Computed values

Q: What does r2SCAN with HSE06 band edges give for a germanium antisite on the cadmium site (Ge_Cd) in ordered CdGe0.5Si0.5P2 (I-4) (2a site, fractional coordinates 0, 0, 0, growth limit where the defect forms most readily)?
A: The defect formation energy E^f for a mid-gap Fermi level is 1.27 eV.

Task: estimate the r2SCAN+rVV10 with HSE06 band edges result for oxygen-site nitrogen (N_O) in Ba3Sb2O (Pbam) (at the defect's most favorable μ limit) (remark: further charges may be stable).
Answer: defect formation energy E^f for a mid-gap Fermi level 2.18 eV

Task: estimate the r2SCAN with HSE06 band edges result for aluminum-site titanium (Ti_Al) in α-Al4SiC4 (2b site (1/3, 2/3, 0.08), under the growth conditions most favorable for the defect) (remark: further charges may be stable).
Answer: defect formation energy E^f for a mid-gap Fermi level 0.98 eV

Task: estimate the r2SCAN+rVV10 with HSE06 band edges result for N on Te's site in BiInTe2 (R3m) (site 3a at 0 0 0.41, in the growth that favours it most) (remark: The perfect crystal gains by a distortion that a defect or a carrier set off in another calculation, so it is probably unstable at 0 K, and these numbers are for the undistorted form).
Answer: defect formation energy E^f for a mid-gap Fermi level 2.00 eV